Simulation summary

* ilmenite-type SnTiO₃ (space group No. 148), Nb on the Ti site (Nb_Ti): r²SCAN+rVV10 with HSE06 band edges (0/−1) thermodynamic transition level above the valence band edge 1.35 eV
* Si₂N₂O(010) [Cmc2₁] grown on Ni(111) [Fm3̄m]: r²SCAN+rVV10 (remark: this method missed its lab check) bulk static ε_zz of the film material (z along the film normal) 6.12, bulk high-frequency dielectric constant of the film material along the film normal 3.27
* AlGa₂Sb₃ (space group No. 119), Si on the Ga site (Si_Ga): r²SCAN+rVV10 with HSE06 band edges number of singly occupied orbitals in the +1 charge state 0.00, number of singly occupied orbitals in the 0 charge state 1
* melt-quenched amorphous SiAlON (27.7 at.% Si, 14.3 at.% Al, 20.3 at.% O and 37.7 at.% N): r²SCAN+rVV10 (remark: a learned potential made the glass) dens. 3.01 g/cm3
* AlMn (space group No. 221), under biaxial strain of +1.6% in the (110) plane: MACE-MPA-0 (machine-learned potential) lowest optical phonon frequency at Γ (imaginary shown as negative) 246.0 cm⁻¹
* Fe2P-type BaI₂: r²SCAN+rVV10 conduction-band effective mass parallel to the ab plane 0.57 m₀, m_e* along c 0.51 m₀
* Co₂BiRbCl₈ (space group No. 148): r²SCAN+U+rVV10 formation enthalpy -1.25 eV per atom
* Ir₄Nb₃HfCa₂ (space group No. 21), at a pressure of 4 GPa: MGGAC density of states within about 0.2 eV of the Fermi energy 0.357 states/eV per atom
* InPt₂Ta₂ (space group No. 139): r2SCAN c-axis resistivity–mean free path product 31.90 10⁻¹⁶ Ω m²
* SnMgCs₂Te₄ (space group No. 121): r²SCAN+rVV10 V/N 38.7 Å³/atom
* Mg₃CaO₄ (space group No. 65): HSE06 calculated E_g 5.81 eV
* BiPd₂Sb (space group No. 57): r2SCAN DOS(E_F) 0.43 per eV per atom
* Zn3S2Te (space group Imm2), neutral S-on-Te antisite, 30-atom cell: LDA calculated widest gap in the density of states around E_F 1.004 eV, calculated energy separation between the highest filled and lowest empty states 1.004 eV
* VNb₅Ta₄ (space group No. 123): r2SCAN magnitude of m_s(V) with SOC 1.62 μ_B
* Zr₅Sc₂O₁₃ (space group No. 146): r2SCAN ratio of bulk modulus to shear modulus 2.11, longitudinal sound velocity 7.94 km s⁻¹, shear wave velocity 4.28 km s⁻¹, average speed of sound 4.78 km s⁻¹, Debye temp. 631 K, theoretical minimum κ_L 1.8 W/(m·K)
* T2-phase Nb₅GeB₂: r2SCAN shortest B–B bond length 2.02 Å, d_NN(Nb–B) 2.41 Å, d_NN(Nb–Ge) 2.69 Å